r2SCAN+rVV10 run on HgUO2(TeO3)2 (C2/m) finished: formation energy per atom = -1.74 eV per atom
r2SCAN+rVV10 run on BaLa5Te6 (C2/m) finished: shear modulus G = 25.3 GPa, elastic modulus (E) = 65.7 GPa, ν = 0.30, theoretical density = 6.33 g/cm³, inverse volume compressibility = 55.2 GPa, A^U = 4.4